Computed values

Sc6N5 (space group C2/m), (131) surface, ending in Sc6N5 over Sc6N5 / r2SCAN / surface energy: 1.4 J/m²
Ca2Co2Br (space group P63/mmc), (0001) surface / r2SCAN / work function: 3.8 eV
HgCd3S4 (space group P-43m), Hg on Cd's site / DD-RSH-CAM (remark: further charges may be stable) / transition level above valence band (+2/0): 0.32 eV / transition level below conduction band (+2/0): 1.79 eV
Sr2Ti13O22 (space group C2) / r²SCAN+U / energy above hull: 5 meV/atom / density: 4.55 g/cm³
Mg2Au2Ga (space group Fdd2) / rev-vdW-DF2 (remark: doubtful: it includes the strain energy of another functional's geometry) / energy of formation: -0.4 eV per atom
CsSb(PO4)2 (space group P-3), at 600 K / r2SCAN / cubic forces at classical thermal displacements percent of harmonic: 19 / four phonon percent of heat carrying phonons scattering: 29 / tunnelling percent of conductivity: 25
Hf6AuGa (space group Pm-3) / r2SCAN / magnetisation: 0.028 T / spin polarisation at Fermi level: -11 %
Tl6CdI2Br6 (space group Fm-3m) / r²SCAN+rVV10 / quadrupole coupling size (Br): 62.9 MHz / highest NQR line (Br): 31.4 MHz
Mg6S5Se (space group C2/m) / SevenNet-0+D3(BJ) (machine-learned potential) / shear modulus (Hill average): 39.68 GPa / Young's modulus (Hill average): 101.3 GPa / Poisson's ratio (Hill average): 0.276 / longitudinal speed of sound in a polycrystal: 6.501 km/s / transverse speed of sound in a polycrystal: 3.616 km/s / elastic Debye temperature: 461.3 K
Y4Te3S4 (space group C2/m) / r²SCAN with spin–orbit coupling / undoped Seebeck coefficient (best conducting, 900 K): -895 μV/K / undoped Seebeck coefficient (second, 900 K): 790 μV/K / undoped Seebeck coefficient (third, 900 K): 444 μV/K
C16H17ClO4 (space group P-1) / r²SCAN+rVV10 / energy of formation: -0.2 eV per atom
Y2HfAlN (space group P4/mmm) / r2SCAN / reflectance (450 nm): 54 % / reflectance (550 nm): 52 % / reflectance (633 nm): 54 % / reflectance (650 nm): 54 %
MgMnMo2N4 (space group P2/c), at 600 K / r2SCAN / median speed (heat carriers along the best direction): 3.1 km/s / median lifetime (heat carriers along the best direction): 2.9 ps
NaSr2Ca2B3N6 (space group Fmmm) / rev-vdW-DF2 / mean electron mass: 0.38 electron masses
Ba2Sb2O7 (space group Imma) / r2SCAN (remark: without LO-TO splitting) / top optical phonon: 735 cm⁻¹
C8H24Cu5N34 (space group P-1) / r²SCAN+rVV10 / elastic constant (C24): -2.2 GPa / elastic constant (C25): 1.9 GPa / elastic constant (C26): 1.3 GPa / elastic constant (C34): 1.7 GPa / elastic constant (C35): -4.4 GPa / elastic constant (C36): 0.3 GPa
C15H12N2O2 (space group P21) / r²SCAN+rVV10 / electrons per atom (filled shells, N 2p): 3.2 / band centre from the valence band top (filled shells, N 2p): -5.29 eV
PdCuAsO (space group P4/nmm), -0.75% equibiaxial strain in (001) / PBEsol / volume: 16 Å³ per atom
YNb3S6 (space group P63/mcm) / HSE06 with spin–orbit coupling / undoped Seebeck coefficient (a, 600 K): -12 μV/K / undoped Seebeck coefficient (a, 900 K): 39 μV/K
bulk Janus 3R-molybdenum sulfide selenide, N substitutional on S, at the allowed chemical potentials that minimize its formation energy / r²SCAN+rVV10 with HSE06 band edges / formation energy with Fermi level at valence band top (charge 0): 1.77 eV / formation energy with Fermi level at valence band top (charge -1): 1.85 eV
GaGeTe (0001) (R-3m)/SrGd2O4 (001) (Pnma) / r²SCAN+rVV10 with HSE06 band edges (remark: 4f levels left out) / valence offset (film less substrate): 1.63 eV / conduction offset (film less substrate): -2.65 eV
Cu6Sn (space group R-3m), +1.5% equibiaxial strain in (10-10) / r2SCAN / density of states within about 0.2 eV of the Fermi level: 0.285 states/eV per atom / energy relative to the unstrained cell: 1.895 meV/atom / mean in-plane stress, positive in tension: 1.232 GPa
TiNiSb (space group F-43m) / r2SCAN / magnon bandwidth: 86 meV / slowest magnon speed: 28 km/s
C22H26CdN8O6 (space group P-1) / r²SCAN+rVV10 / electrons per atom (filled shells, Cd 4d): 10 / band centre from the valence band top (filled shells, Cd 4d): -6.47 eV / electrons per atom (filled shells, C 2p): 2.8 / band centre from the valence band top (filled shells, C 2p): -4.78 eV / electrons per atom (filled shells, O 2p): 4.5 / band centre from the valence band top (filled shells, O 2p): -3.48 eV
La3RuTl (space group P63/m) / r2SCAN / reflectance (450 nm): 48 % / reflectance (550 nm): 48 % / reflectance (633 nm): 57 % / reflectance (650 nm): 58 %
2H-SnS2 (space group P-3m1) / G₀W₀@r²SCAN (with r²SCAN's spin-orbit coupling added) / calculated least direct gap by G0W0 with spin-orbit coupling: 3.07 eV / calculated excess of the least direct gap over the band gap by G0W0 with spin-orbit coupling: 0.62 eV
LiNi3Si (space group Cmcm) / r2SCAN / electrons per atom (filled shells, Ni 3d): 8.9 / band centre from the Fermi level (filled shells, Ni 3d): -2.14 eV / electrons per atom (filled shells, Si 3p): 3.3 / band centre from the Fermi level (filled shells, Si 3p): -4.59 eV
TiTaN2 (space group P4/mmm) / r2SCAN / daylight through a 10 nm film: 46 % / width of hyperbolic range: 0.00 eV / mean interband ε2 from 800 to 2500 nm: 9.7
Sr6CaSn(BO3)6(10-11) surface (space group R-3), O-terminated, with B beneath, from the bulk band edges / r2SCAN / surface ionization energy: 6.7 eV
a-TaTeOx (Ta:Te = 35:65) / r²SCAN+rVV10 (remark: a learned potential made the glass) / Cahill-Pohl minimum thermal conductivity at 300 K: 0.63 W/(m K) / Cahill-Pohl minimum thermal conductivity at high temperature: 0.66 W/(m K) / longitudinal speed of sound: 3.40 km/s / transverse speed of sound: 1.93 km/s
TaCu4Zn5 (space group P4/mmm) / r2SCAN / width of hyperbolic range: 0.00 eV / mean interband ε2 from 800 to 2500 nm: 44
La6TeBr8 (space group R-3) / HSE06 / calculated band gap: 0.0 eV